crystal; space group; functional; result
C54 titanium digermanide; Fddd, No. 70; DFT (r2SCAN); "volume of the unit cell (24 atoms) 379.6 Å³; volume per atom 15.82 Å³"
NiAs-type SnIr; P6₃/mmc, No. 194; DFT (PBEsol); "volume of the unit cell 76.79 Å³; number of formula units Z 2"
NiRuVSi₃; R3m, No. 160; DFT (PBEsol); "volume of the unit cell (hexagonal axes) 253.6 Å³; number of formula units Z 3"
PbAg₂GeO₄; P6̄m2, No. 187; DFT (r2SCAN); "volume of the unit cell 127.3 Å³; number of formula units Z 1; volume per atom 15.91 Å³"
ZrS; P-62m; DFT (r2SCAN); "volume of the unit cell (6 atoms) 119.0 Å³; volume per atom 19.83 Å³"
CdCs₂GeS₃O; P1, No. 1; DFT (r2SCAN); volume of the unit cell (8 atoms) 227.3 Å³
strontium diazenide; I4/mmm, No. 139; r²SCAN+rVV10; "volume of the unit cell 90.07 Å³; number of formula units Z 2"
AlScCu₂S₂Se₂; C2, No. 5; DFT (PBEsol); "volume of the unit cell 331.8 Å³; number of atoms in the cell 16"
Al₃Pd₄Ti; R3̄m, No. 166; DFT (r2SCAN); volume of the unit cell (hexagonal axes, 24 atoms) 350.4 Å³
cubic cesium lead fluoride; -; DFT (PBEsol); "volume of the unit cell (Z = 1) 111.2 Å³; volume per atom 22.24 Å³"
Co₂O₅As; Pnnm, No. 58; r²SCAN+U; "volume of the unit cell 412.2 Å³; number of formula units Z 4; volume per atom 12.88 Å³"
AgZrHfMg; P4mm, No. 99; DFT (PBEsol); volume of the unit cell (Z = 1) 81.49 Å³
NbWS2Se2; Pm; r²SCAN+D3(BJ); "volume of the unit cell (12 atoms) 239.5 Å³; volume per atom 19.96 Å³"
lonsdaleite silicon; -; DFT (PBEsol); volume of the unit cell (4 atoms) 80.22 Å³
NbLiS₂; P3m1, No. 156; DFT (PBEsol); volume of the unit cell (16 atoms) 253.1 Å³
InNi₉Sb₂; P4/mmm, No. 123; DFT (r2SCAN); volume of the unit cell (12 atoms) 150.6 Å³